Simulation summary

Formula	Symmetry	Case	measured	Method	Result
ordered Ge0.75Si0.25O2	#148	-	-	DFT (PBEsol)	lowest zone-center optical phonon frequency (negative if imaginary) 177.8 cm-1; average lattice thermal conductivity at 300 K 14.54 W/m·K; lattice contribution to the thermal conductivity normal to the c axis at 300 K 15.03 W/m·K; κL along the c axis at 300 K 13.55 W/m·K; isotopically pure lattice thermal conductivity κ_pure at 300 K, averaged over x, y and z 14.99 W/m·K
L12 Pt3Ti	#221	-	-	DFT (PBEsol)	lowest zone-center optical phonon frequency (negative if imaginary) 106.6 cm-1
As4Se5	#11	-	-	r²SCAN+D3(BJ)	lowest zone-center optical phonon frequency (negative if imaginary) 23.73 cm-1
CaY2SnO	#123	-	-	DFT (PBEsol)	lowest zone-center optical phonon frequency (negative if imaginary) 116.4 cm-1
InGa2As2Sb	#156	-	-	DFT (PBEsol)	lowest zone-center optical phonon frequency (negative if imaginary) 32.40 cm-1; average lattice thermal conductivity at 300 K 7.191 W/m·K; lattice contribution to the thermal conductivity normal to the c axis at 300 K 8.029 W/m·K; κL along the c axis at 300 K 5.517 W/m·K; isotopically pure lattice thermal conductivity κ_pure at 300 K, averaged over x, y and z 7.242 W/m·K
CaPb2SnTe4	#123	-2.4% biaxial strain parallel to (001)	-	r2SCAN meta-GGA	lowest zone-center optical phonon frequency (negative if imaginary) 26.51 cm-1
PbGe4C	#119	at a pressure of 3 GPa	-	HSE06 hybrid DFT	lowest zone-center optical phonon frequency (negative if imaginary) 18.46 cm-1
Pt2Si	#189	-	-	PET-OMat-S (machine-learned potential)	lowest zone-center optical phonon frequency (negative if imaginary) 13.11 cm-1
BaCu3Si	#160	-	-	DFT (PBEsol)	lowest zone-center optical phonon frequency (negative if imaginary) 26.46 cm-1
La4C3	#220	-	-	SevenNet-l3i5 (machine-learned potential)	lowest zone-center optical phonon frequency (negative if imaginary) 40.65 cm-1
In2Al2As3Bi	R3m	-	-	PET-MAD-S 1.6 (machine-learned potential)	lowest zone-center optical phonon frequency (negative if imaginary) 28.55 cm-1
CuAu-ordered CuInS2	-	-	CuInS2 (chalcopyrite, I-42d): thermal conductivity = 0.037 W/(cm K)	DFT (PBEsol)	lowest zone-center optical phonon frequency (negative if imaginary) 65.32 cm-1; average lattice thermal conductivity at 300 K 12.84 W/m·K; lattice contribution to the thermal conductivity normal to the c axis at 300 K 14.03 W/m·K; κL along the c axis at 300 K 10.47 W/m·K; isotopically pure lattice thermal conductivity κ_pure at 300 K, averaged over x, y and z 12.94 W/m·K